Ac1 Na2 O6 Os1 (P21/c) / DFT (r2SCAN) / heat of formation -1.97 eV per atom
Mn2 Ni2 Pd1 Pt1 (P4/mmm) / v2-sregTM / net magnetic moment μ 1.61 μB/atom
Ga3 Ti4 Zn1(001) surface (Fmmm), terminated by 2 Ti over 2 Ga / DFT (r2SCAN) / work function φ 3.36 eV
Bi1 O8 Ru1 Y2 (Cmmm) / DFT (r2SCAN) / electric field gradient Vzz at Ru -15.8 ×10²¹ V/m² / asymmetry parameter of the electric field gradient at Ru 0.50 / absolute value of the nuclear quadrupole coupling constant of ruthenium 176 MHz / highest NQR transition frequency for Ru 50.6 MHz